Simulation summary

formula; symmetry; functional; remark; net magnetic moment [μB per formula unit]
rubidium tin phosphide Rb5SnP3; Pnma; r²SCAN; -; 0.00
TaBSe; R-3m; r2SCAN+rVV10; -; 0.00
Co3FeSe4S4; R3; r²SCAN; -; 3.0
HoPtBi intermetallic; F-43m; GGA-PBEsol; other calculations of this phase find no net moment; 3.75
SiAs4Se8; P-4; r2SCAN+rVV10; -; 0.00
CeRhBi; Pnma; r²SCAN; -; 0.00
uranium manganese silicide U2Mn3Si; P6_3/mmc; LDA; -; 0.00
potassium copper fluoride K2CuF4; P2_1/c; r2SCAN+rVV10; -; 1.00
VSTe; R-3m; HSE; other calculations of this phase find no net moment; 1.33
Co6PtNi2 intermetallic; P-3m1; PBEsol+SOC; another spin order may be lower; 11.36
A15 Zr3Au; -; r²SCAN; -; 0.00
FePtPdNi intermetallic; Pmmm; GGA-PBE; -; 4.55